Simulation summary

- Li2TiAs2 (P-3m1): r²SCAN+rVV10 E$_{form}$ -0.84 eV per atom
- SnPdTe$_{3}$ (C2/m): r²SCAN+rVV10 volume 32.6 Å^3/atom
- ordered BaHf$_{0.5}$Ti$_{0.5}$O$_{3}$ (P4mm), Fe incorporated on the Hf sublattice: r²SCAN with HSE06 band edges zero-phonon transition energy for electron capture by the q = 0 defect 2.85 eV, d$_{FC}$ (electron capture, initial charge state 0) 1.39 eV, mean energy of the phonons coupled to electron capture by a center of charge 0 65 meV, lower limit on the Huang–Rhys factor for electron capture by a center of charge 0 21.6
- InRhSc$_{2}$ (P4/mmm): r2SCAN volumetric mass density 6.52 g/cm³, energy above the lowest-energy combination of other phases 30 meV per atom, cohesive energy 4.76 eV per atom, electronic DOS g(E$_{F}$) 0.62 per eV per atom
- tetragonal AgIn₂AsTe₂ (I4̄m2): r²SCAN+rVV10 convex hull distance ΔE$_{hull}$ 12 meV per atom, cohesive energy 3.08 eV per atom, volumetric mass density 5.85 g/cm³, ΔE$_{f}$ with SOC -0.322 eV per atom
- Fe$_{5}$MoTa$_{6}$ (Cmmm): r2SCAN electric field gradient (EFG) V$_{zz}$ at molybdenum nuclei -3.07 ×10²¹ V/m², molybdenum electric field gradient (EFG) asymmetry parameter 0.49, size of the Mo NMR quadrupolar coupling C$_{Q}$ 1.63 MHz, maximum molybdenum nuclear quadrupole resonance (NQR) frequency 0.469 MHz
- ordered CeTa$_{0.5}$Nb$_{0.5}$N$_{3}$ (P2$_{1}$/c): r²SCAN shifted to the HSE06 gap calculated absorption onset energy minus bandgap 0.11 eV, photon energy hν at the 10 per micron onset of direct absorption 1.68 eV, α at 589 nm (direct transitions only) 45 per μm, ideal solar cell efficiency for a 0.5 μm thick absorber with direct absorption only 27.9 %
- Ga$_{4}$Cu$_{2}$RhSr (R$\bar{3}$m): r2SCAN real dielectric function ε$_{1}$(633 nm) -3.5, imaginary part of the dielectric function at 633 nm 14
- Sn$_{3}$GaRh$_{2}$Ca$_{2}$ (Cm): r2SCAN average Ca Bader charge 1.38 e, average Rh Bader charge -1.19 e, average Ga Bader charge -0.03 e, average Sn Bader charge -0.11 e
- C$_{14}$H$_{8}$MnN$_{8}$ (C2/c): r²SCAN+rVV10 mean Mn spin magnetic moment including the spin polarization it induces 5 μB
- UCaNa$_{2}$Cl$_{8}$ (P2/m): r²SCAN+U effective mass of electrons 24.00 m_0
- BaGa(BO3)F2 (P63/m), Er on Ba's site: r²SCAN with HSE06 band edges N$_{unpaired}$ (excluding 4f, q = +1) 0.00, N$_{unpaired}$ (excluding 4f, q = 0) 1, N$_{unpaired}$ (excluding 4f, q = -1) 0.00